{"compound": "CsPbBi", "space_group": "Imm2, #44", "method": "r2SCAN+rVV10", "D_calc [g/cc]": 7.26, "cohesive energy Ec [eV/atom]": 2.56}
{"compound": "Rb3Mn2AuF12", "space_group": "Pmm2, #25", "method": "r2SCAN+U", "D_calc [g/cc]": 4.24, "decomposition energy ΔEd (compound minus competing phases) [meV atom⁻¹]": 69}
{"compound": "Nb3AsP2", "space_group": "C2, #5", "system": "(100)-plane biaxial strain: +2.4%", "method": "r2SCAN+rVV10", "calculated Eg [eV]": 0.0}
{"compound": "half-Heusler TiNiSn", "method": "WC", "calculated smallest valence-to-conduction band gap at the same k-point [eV]": 1.209}
{"compound": "Na2MgH4", "space_group": "Cmce, #64", "method": "r2SCAN+rVV10", "shear modulus μ [GPa]": 24.5, "tensile modulus [GPa]": 58.8}
{"compound": "UNi2Be3", "space_group": "P6/mmm, #191", "method": "r2SCAN", "volume [Å³/atom]": 12}
{"compound": "CaLa5Al2", "space_group": "Amm2", "method": "r2SCAN", "decomposition energy ΔEd (compound minus competing phases) [meV atom⁻¹]": 35, "total density of states (TDOS) at EF [per eV per atom]": 1.08}
{"compound": "LaZn2P2", "space_group": "P-3m1, #164", "method": "r2SCAN", "D_calc [g/cc]": 5.49, "decomposition energy ΔEd (compound minus competing phases) [meV atom⁻¹]": 46, "cohesive energy Ec [eV/atom]": 3.58, "total density of states (TDOS) at EF [per eV per atom]": 0.38}
{"compound": "Hg5Cl4", "space_group": "C2/m, #12", "method": "r2SCAN+rVV10", "volume [Å³/atom]": 27}
{"compound": "RbAuO2", "space_group": "Cmcm, #63", "method": "r2SCAN+rVV10", "shear modulus μ [GPa]": 15, "tensile modulus [GPa]": 39}
{"compound": "SrLaH6", "space_group": "R-3m, #166", "method": "r2SCAN", "D_calc [g/cc]": 4.20, "decomposition energy ΔEd (compound minus competing phases) [meV atom⁻¹]": 140, "cohesive energy Ec [eV/atom]": 2.92, "total density of states (TDOS) at EF [per eV per atom]": 0.11}
{"compound": "PrB2C2", "space_group": "I4/mcm", "method": "r2SCAN", "remark": "4f moments left out", "magnetic moment per atom [μB/atom]": 0.0}